DFT results

We ran r2SCAN+rVV10 on C$_{14}$H$_{12}$ClNO$_3$ (P$\bar{1}$, No. 2) and found that its average Bader volume of C is 9.3 Å3, its average Bader volume of H is 5.8 Å3, its average Bader volume of O is 16.4 Å3, its average Bader volume of N is 13.8 Å3 and its average Bader volume of Cl is 30.2 Å3.
When TaCo$_5$Ga$_4$ (P4/mmm, No. 123) is calculated with DFT (r2SCAN), the computed electronic band gap E$_g$ with SOC included is 0.00 eV.
We ran r2SCAN+rVV10 on Ca2CeBr6 (C2/m) and found that its Ce 5d electron count per atom (filled states) is 1.3, its band center ε_5d − E$_{VBM}$ of occupied Ce states is -4.33 eV, its Ce 4f electron count per atom (filled states) is 1.5, its band center ε_4f − E$_{VBM}$ of occupied Ce states is -0.07 eV, its Br 4p electron count per atom (filled states) is 5.6 and its band center ε_4p − E$_{VBM}$ of occupied Br states is -5.53 eV.
We ran DFT (r2SCAN) on CaY$_2$HfN$_4$ (P2/m, No. 10) and found that its principal component of the electric field gradient at the calcium site is -1.42 ×10²¹ V/m², its quadrupole asymmetry parameter for calcium is 0.44, its magnitude of the Ca quadrupole coupling constant is 1.40 MHz, its highest-frequency Ca NQR line is 0.293 MHz, its principal component of the electric field gradient at the hafnium site is -17.5 ×10²¹ V/m² and its quadrupole asymmetry parameter for hafnium is 0.27.